At the PET-OMat-S (machine-learned potential) level, cubic AuNiIn (F-43m, cubic) (with the lattice vectors of AuAgIn) shows a lowest zone-center optical phonon frequency (negative if imaginary) of 40.98 1/cm. At the r2SCAN level, cubic RhPSe (P213, cubic) (absolute temperature 600 K) shows a lattice heat conductivity of 16 W m⁻¹ K⁻¹, an isotopically pure κ_ph of 17 W m⁻¹ K⁻¹, a lattice thermal conductivity at a crystallite size of 100 nm of 9.8 W m⁻¹ K⁻¹, a phonon thermal diffusivity D_ph of 6.7 mm²/s, a constant-volume heat capacity of 2.43 MJ/(m³ K) and a heat-capacity-weighted anharmonic phonon linewidth as a percentage of frequency of 0.59. According to r2SCAN, Co2Si-type Pd2Sn has a Pd 4d partial density of states at the Fermi level per eV per Pd atom of 0.25, a Sn 5s partial density of states at the Fermi level per eV per Sn atom of 0.062 and a Sn 5p partial density of states at the Fermi level per eV per Sn atom of 0.41. At the HSE06 level, BiScO3 (C2/c) shows a computed smallest direct gap of 4.05 eV, a computed E_g^SOC of 3.62 eV and a computed min. direct gap (incl. SOC) of 3.78 eV.